Within DFT (PBEsol), C3 Si3 Ta5 Ti1 in Cm is found to have a unit cell volume of 326.5 Å³, a number of formula units Z of 2 and a volume per atom of 13.60 Å³.
LuAg3Br6 in P2/m was studied in r²SCAN+rVV10, where its unit cell volume (Z = 8) equals 2201 Å³.
BaPd2P4 in I4/mmm was studied in HSE06 hybrid DFT, where its unit cell volume (Z = 2) equals 277.6 Å³.
Within r²SCAN+rVV10, Bi2 Cs1 Tl5 in Immm is found to have a conventional cell volume (16 atoms) of 571.2 Å³.
Within HSEsol, Hg3 S2 Se1 in Cc is found to have a unit cell volume of 626.2 Å³ and a number of formula units Z of 4.
Within DFT (PBEsol), Hf1 O6 Sb1 Y1 in P-1 is found to have a conventional cell volume (Z = 2) of 217.8 Å³ and a volume per atom of 12.10 Å³.
Ta8Co2SiGe in P422 was studied in HSE06 hybrid DFT, where its unit cell volume equals 189.8 Å³ and its number of atoms in the cell equals 12.
Within r2SCAN meta-GGA, In1 La12 Pd5 in Immm is found to have a unit cell volume (36 atoms) of 1115 Å³.